Calculated properties

r2SCAN+D3(BJ) predicts that S6SnTaTi in R3 (-0.8% equibiaxial strain in (0001)) has a density of states within about 0.2 eV of the Fermi level of 0.198 states/eV per atom, an energy relative to the unstrained cell of 1.397 meV/atom and a mean in-plane stress, positive in tension of -1.317 GPa.
r2SCAN+rVV10 gives AgAlS2 (110) (I-42d) with a SiO2 (101) (P4_12_12) overlayer a shortest distance across of 1.72 Å.
DFT (PBEsol) gives Ir7Ni in Fm-3m (+3% strain along the [110] axis, no transverse cell relaxation) a mean distance to the nearest neighbour of 2.690 Å, a shortest distance from Ni to its first shell of neighbours of 2.690 Å and a longest distance from Ni to its first shell of neighbours of 2.770 Å.
DFT (r2SCAN) predicts that Na3O4Tc in P2/c has an energy above hull of 0.0 meV/atom, a cohesive energy of 4.39 eV/atom and a density of 4.13 g/cm³.
DFT (r2SCAN) gives Na2O4SiZn in Pc a vibrational free energy (50 K) of 72 meV/atom, a vibrational free energy (100 K) of 70 meV/atom, a vibrational free energy (200 K) of 61 meV/atom, a vibrational free energy (298 K) of 44 meV/atom, a vibrational free energy (600 K) of -43 meV/atom and a vibrational free energy (1000 K) of -212 meV/atom.
DFT (PBEsol) predicts that Au3W in Pmmm (cell parameters taken from WPt3) (remark: without LO-TO splitting) has a top optical phonon of 205 cm⁻¹.
DFT (PBEsol) predicts that Ca2Sr5 in C2/m (remark: without LO-TO splitting) has a top optical phonon of 123 cm⁻¹.
r2SCAN+rVV10 predicts that Ag2Cr2O7 in P-1 has a net moment of 0.00 μB per atom.
r2SCAN+rVV10 predicts that InLa4Sb2 in I-42d has an electrons per atom (filled shells, In 5p) of 2.3, a band centre from the Fermi level (filled shells, In 5p) of -0.96 eV, an electrons per atom (filled shells, Sb 5s) of 1.5, a band centre from the Fermi level (filled shells, Sb 5s) of -9.29 eV, an electrons per atom (filled shells, Sb 5p) of 3.6 and a band centre from the Fermi level (filled shells, Sb 5p) of -2.58 eV.
hybrid DFT (HSE06) predicts that As2BiCd4K4Sb in I4mm (-3.6% equibiaxial strain in (110)) has a calculated smallest direct gap of 0.478 eV, an energy relative to the unstrained cell of 15.88 meV/atom and a mean in-plane stress, positive in tension of -2.507 GPa.
hybrid DFT (HSE06) predicts that Cs2CdPb in Cmcm has a volume of 49.1 Å³ per atom.
DFT (r2SCAN) gives N8SiZr5 in R-3m an energy of formation of -1.48 eV per atom.
DFT (r2SCAN) gives B3Mo5 in I4/mcm a bulk modulus of 310 GPa.
DFT (r2SCAN) gives Cs2In3 in I4/mmm a colour CIELAB (L*) of 79, a colour CIELAB (a*) of -2, a colour CIELAB (b*) of 2 and a colour CIELAB (C*) of 3.
HSE06+BSE gives CSe2 in Pnma a binding energy of the lowest direct exciton of 1.551 eV.
DFT (r2SCAN) predicts that Fe4PtRh3 in Pmma has a states at the Fermi level of 0.77 per eV per atom.